Computed values

CuF6Sr2 (Cmce, No. 64) by r2SCAN -> heat capacity Cv at 50 K 43.2 J/(mol K), heat capacity Cv at 100 K 107.1 J/(mol K), heat capacity Cv at 200 K 173.7 J/(mol K), heat capacity Cv at 298 K 198.0 J/(mol K), heat capacity Cv at 600 K 216.9 J/(mol K), heat capacity Cv at 1000 K 221.4 J/(mol K)